Calculated properties

tetragonal YFePd6 (P4/mmm, No. 123) | r²SCAN | saturation magnetization: 0.40 T | spin polarisation P(EF): -27 %
TiCoPtIn (F-43m) | r²SCAN | shortest Co–In distance: 2.72 Å | shortest Ti–Co distance: 2.72 Å | shortest Ti–Pt distance: 2.72 Å
hexagonal La7Pd5In6Ge3 (P-6, No. 174) | r²SCAN | bare plasma frequency ωpl: 1.61 eV | root mean square (RMS) electron velocity on the Fermi surface: 2.03 ×10⁵ m/s | λ × ρ0: 43.2 ×10⁻¹⁶ Ω m² | plasma frequency along the direction where it is lowest: 1.04 eV | largest intraband plasma frequency: 2.37 eV | resistivity–mean free path product along the best axis: 21.8 ×10⁻¹⁶ Ω m²
monoclinic AgZn3F8 (Cm, No. 8) | r²SCAN | Bader volume averaged over Ag sites: 15.9 Å3 | Bader volume averaged over Zn sites: 8.8 Å3 | Bader volume averaged over F sites: 13.9 Å3
monoclinic In4Sn2Bi5 (C2/m, No. 12) | r2SCAN+rVV10 | In 5s electron count per atom (filled states): 1.4 | mean energy of the filled indium 5s states measured from the Fermi level: -4.85 eV | In 5p electron count per atom (filled states): 1.7 | Sn 5s electron count per atom (filled states): 1.5 | mean energy of the filled tin 5s states measured from the Fermi level: -6.88 eV | Sn 5p electron count per atom (filled states): 2.4
tetragonal BaLa2Cu (P4mm, No. 99), with the lattice vectors of BaLa2Ag | r²SCAN | calculated energy band gap: 0.00 eV
cubic ScRhNiIn (F-43m, No. 216) | BLYP | volume: 17.0 A^3/atom
SrB4O7 (Pmn21), electrons | HSE06 with spin–orbit coupling | S at carrier concentration 1e+18 cm⁻³ and T = 900 K: -695 μV K⁻¹ | S at carrier concentration 1e+19 cm⁻³ and T = 900 K: -497 μV K⁻¹ | S at carrier concentration 1e+20 cm⁻³ and T = 900 K: -304 μV K⁻¹ | S at carrier concentration 1e+21 cm⁻³ and T = 900 K: -147 μV K⁻¹
rhombohedral Ca2MnPuO6 (R-3, No. 148) | r2SCAN+U | electron effective mass in the ab plane: 1.7 m_0 | electron effective mass along c: 1.6 m_0
orthorhombic Sc4GaCSb (Cmcm, No. 63) | r²SCAN | real part of the dielectric function at 633 nm: 2.2 | imaginary part of the dielectric constant at a wavelength of 633 nm: 15
monoclinic LiCdCl3 (P2_1/m, No. 11) | r²SCAN | compression modulus: 17 GPa
Zr2TaRh (P4/mmm) | PET-OMAD-S (machine-learned potential) | compression modulus: 142 GPa
rhombohedral SrRu2O8(10-11) (R-3, No. 148), outermost layer O, subsurface RuO | r²SCAN | outward relaxation of surface O atoms relative to the slab center: 0.04 Å
Zn2Sn2Sb3P (C2), (001) surface, ending in half a plane of Sb over Zn, from the bulk band edges | HSE06 | E_vac − E_VBM: 4.66 eV
triclinic Mg2Ag2Ga2Se3S3 (P1, No. 1) | r2SCAN+D3(BJ) | electron effective mass m*: 0.19 m_0
Mg3Se2S (Cc), (010) surface, ending in Mg2Se2 over Mg2SeS, from the bulk band edges | r2SCAN+rVV10 | surface electron affinity χ: 3.14 eV
monoclinic La8RhIrPt2 (P2/m, No. 10) | r²SCAN | G: 9.7 GPa | modulus of elasticity in tension: 25.8 GPa | Poisson's ratio: 0.34 | theoretical density: 7.49 g/cm3 | hydrostatic bulk modulus: 13.6 GPa | universal anisotropy index A^U: 10
luzonite-type InGa3N4, substitutional magnesium impurity at the indium site | r2SCAN with HSE06 band edges (remark: further charges may be stable) | unpaired electron number in the q = 0 state: 1 | unpaired electron number in the q = -1 state: 0.00
orthorhombic VMnP2 (Pmc2_1, No. 26) | r²SCAN | Vzz(V): -2.95 ×10²¹ V/m² | EFG asymmetry (V): 0.29 | magnitude of e²qQ/h at the V site: 3.71 MHz | highest-frequency V NQR line: 0.788 MHz | Vzz(Mn): -2.98 ×10²¹ V/m² | EFG asymmetry (Mn): 0.50
Sb2As2Te3 (Pm) | OFR2 | density of states N(E) averaged over approximately EF ± 0.4 eV: 0.174 states/eV per atom
AuSn5Se4 (I4/m) | r2SCAN+rVV10 | G: 26 GPa | modulus of elasticity in tension: 69 GPa
wadeite (K2ZrSi3O9), substitutional thulium impurity at the potassium site | r2SCAN with HSE06 band edges (remark: further charges may be stable) | ZPL energy for hole capture by the +1 charge state: 5.12 eV | relaxation energy for hole capture in charge state +1: 1.13 eV | average vibrational quantum for hole capture by a center of charge +1: 63 meV | Huang–Rhys factor (lower bound) for hole capture in the +1 charge state: 17.9 | classical barrier ΔEb for non-radiative hole capture in the +1 charge state: 3.51 eV | free-to-bound emission peak (radiative hole capture, initial q = +1): 3.99 eV
hexagonal AlRhO3(10-11) (P6_3/mmc, No. 194), outermost layer half a layer of Rh, subsurface 2 O | r²SCAN | specific surface energy: 1.96 J/m^2
monoclinic C10H16N10S2Zn (C2/c, No. 15) | HSE06 | calculated minimum direct band gap: 5.70 eV | calculated Eg^SOC: 5.67 eV